formula; space group; method; hole effective mass in the Fröhlich model [m_e]; me* (Fröhlich model) [m_e]
BiInSe3; R3m; DFT-r2SCAN; 0.77; 0.19